DFT results

CaP [P-62m], germanium substituting for phosphorus (Ge_P), 4h position, fractional coordinates 1/3, 2/3, 0.2 by r2SCAN with HSE06 band edges => transition level above valence band (+1/0) 0.15 eV, transition level below conduction band (+1/0) 0.86 eV, transition level above valence band (0/-1) 0.53 eV, transition level below conduction band (0/-1) 0.48 eV
V5MoRu2 [I4/mmm] by r2SCAN meta-GGA => interband ε2 (0.5 eV) 63, interband ε2 (0.75 eV) 81, interband ε2 (1 eV) 53, interband ε2 (1.25 eV) 42, interband ε2 (1.5 eV) 42, interband ε2 (2 eV) 35
LiAgTeCl6 [P-31c] by r2SCAN+rVV10 => electron mass (in the ab plane) 1.8 m_e, electron mass (along c) 0.67 m_e
Ba2OTe [P4/nmm] by GGA-PBEsol => lowest optical phonon at the zone centre (negative if imaginary) 34.50 cm⁻¹, mean electronic relative permittivity 5.524, long-wavelength refractive index (mean over directions) 2.350, birefringence (extraordinary less ordinary index) -0.098
Sr2GdO4 [Pbam], (101) surface, ending in O over O and Sr by r2SCAN meta-GGA => work function 3.8 eV
Sr2SeS [R3m] by HSE06 hybrid DFT => calculated band gap 3.3 eV
Ti3InO [Pm-3m] by r2SCAN meta-GGA (remark: the magnetic order is undecided) => largest atomic moment 0.62 μB, magnetisation 0.49 T, size of the spin polarisation at Fermi level 15 %, lead of parallel spins over the best other order 4 meV per magnetic atom
NH4LiPO3F [P21/c] by r2SCAN+rVV10 => bulk over shear modulus 2.36, longitudinal sound speed 5.85 km/s, transverse sound speed 3.04 km/s, mean sound speed 3.40 km/s, Debye temperature 494 K, minimum lattice thermal conductivity 1.6 W/(m K)
AgAuTeS3 [P21/m] by r2SCAN meta-GGA => bulk modulus 34 GPa
Ta2BAs [P63/mmc] by r2SCAN meta-GGA => reflectance (450 nm) 41 %, reflectance (550 nm) 46 %, reflectance (633 nm) 50 %, reflectance (650 nm) 51 %
Ni6Be5Zn3 [P4/mmm] by r2SCAN meta-GGA => phonon-limited resistivity at 300 K along the best direction in r2SCAN 6.62 μΩ cm, ratio of the highest to the lowest resistivity by direction in r2SCAN 1.02, phonon-limited resistivity at 77 K by Ziman's formula 0.79 μΩ cm, rise of the phonon-limited resistivity with temperature at 300 K in r2SCAN 0.403 % per K, Drude lifetime of the electrons at 300 K in r2SCAN 21.4 fs, plasma energy in r2SCAN 5.86 eV
CsVMoF6 [Imma] by r2SCAN+U => nearest neighbours (Mo–F) 2.05 Å, nearest neighbours (V–F) 2.05 Å, nearest neighbours (Cs–F) 3.04 Å
SrSnN2 [R-3m] by the relaxation of a second structure type (r2SCAN) => calculated change of the functional's gap to the chalcopyrite form 0.07 eV, change of volume to the chalcopyrite form 17.7 %
TaMoPt2 [I4/mmm] by r2SCAN meta-GGA => resistivity times mean free path along worst axis 11.1 ×10⁻¹⁶ Ω m², spin polarisation of current -14 %
RbEuP4O12 [P21/c] by r2SCAN meta-GGA => shear modulus 34.1 GPa, Young's modulus 85.5 GPa, Poisson ratio 0.25, density 3.71 g/cm³, hydrostatic bulk modulus 55.7 GPa, universal anisotropy index 0.67
YAg3P2S8 [C2/c], electrons by r2SCAN + SOC => highest power factor over relaxation time (300 K) 11 ×10¹⁰ W/(m K² s), highest power factor over relaxation time (600 K) 21 ×10¹⁰ W/(m K² s), highest power factor over relaxation time (900 K) 23 ×10¹⁰ W/(m K² s)
YbCu4Ag [F-43m] by r2SCAN meta-GGA => interband ε2 (3 eV) 8.7, interband ε2 (5 eV) 6.1
HfSSe, sheet, two layers, turned 180°, Se over Hf by r2SCAN+D3(BJ) => binding energy of the two layers 0.297 J/m²
Hf3GeN [Cmcm] by r2SCAN meta-GGA => bulk modulus 181 GPa
BaMo2(P2O7)2 [C2/c], at a temperature of 300 K by r2SCAN+U => median free path (heat carriers) 7.2 nm, median speed (heat carriers) 2.4 km/s, median lifetime (heat carriers) 2.8 ps
Cs6OS2 [P21/c] by r2SCAN+rVV10 => electron mass (at 6° from a) 0.50 m_e, electron mass (across that direction) 0.46 m_e
Co3Cu2Al8 [Cmmm] by r2SCAN meta-GGA => mean Bader basin volume (Co) 23.7 Å³, mean Bader basin volume (Cu) 24.8 Å³, mean Bader basin volume (Al) 7.8 Å³
NbV2Au3 [P4/mmm] by GGA-PBEsol (remark: without LO-TO splitting) => top optical phonon 232 cm⁻¹
amorphous Sn-Mg-Ge-O (cation ratio Sn:Mg:Ge = 60:24:16) by r2SCAN+rVV10 (remark: a learned potential made the glass) => harmonic heat capacity (100 K) 0.172 J/(g K), harmonic heat capacity (150 K) 0.265 J/(g K), harmonic heat capacity (200 K) 0.339 J/(g K), harmonic heat capacity (250 K) 0.395 J/(g K), harmonic heat capacity (300 K) 0.437 J/(g K), harmonic heat capacity (400 K) 0.490 J/(g K)